DFT results

r2SCAN meta-GGA gives CrN3U2 [Immm, #71] a N 2p electron count per atom (filled states) of 3.8 and a N 2p-band center vs. EF (occupied states) of -4.37 eV.
r2SCAN meta-GGA gives Al3O3N [R-3m] a bulk modulus B0 of 234 GPa.
r2SCAN meta-GGA gives RuSn2 [I4/mcm, #140] an elastic stiffness constant C11 of 232 GPa, an elastic stiffness constant C12 of 87.3 GPa, an elastic stiffness constant C13 of 86.8 GPa, an elastic stiffness constant C33 of 214 GPa, an elastic stiffness constant C44 of 66.2 GPa and an elastic stiffness constant C66 of 70.4 GPa.
r2SCAN meta-GGA gives recoil-free γ-ray resonance absorption by tin-119 in Ga3Ni12Sn [P4/mmm, #123] an isomeric shift of Sn referred to CaSnO3 or SnO2 of 1.41 mm/s, a QS(Sn) of -0.17 mm/s, a Vzz at the Sn nucleus of 2.01 ×10²¹ V/m² and an EFG asymmetry parameter η at the Sn site of 0.00.